DFT results

formula  space group  method  result
CuZnAl2  R-3m  r2SCAN  unit cell volume (hexagonal axes, 12 atoms) 172.1 Å³
monoclinic AlGaK2Se4  C2  PET-OMat-S+D3(BJ) (machine-learned potential)  unit cell volume (16 atoms) 459.6 Å³
tetragonal CuSe3Y4  I4/mmm  r2SCAN  unit cell volume 381.8 Å³; number of formula units Z 2
hexagonal InSc2  P63/mmc  PBE+rVV10L  unit cell volume (Z = 2) 137.7 Å³
cubic As2Ca4Se  Fd-3m  r2SCAN+rVV10  unit cell volume 1815 Å³; number of formula units Z 8
trigonal HfMo2N3  P-3m1  PBEsol  unit cell volume (6 atoms) 62.11 Å³; volume per atom 10.35 Å³
rhombohedral AgBaGaPd  R3m  LDA  unit cell volume (hexagonal axes) 279.8 Å³; number of atoms in the cell 12
orthorhombic Ge6PdPtSr2  Amm2  LDA  unit cell volume 398.0 Å³; number of atoms in the cell 20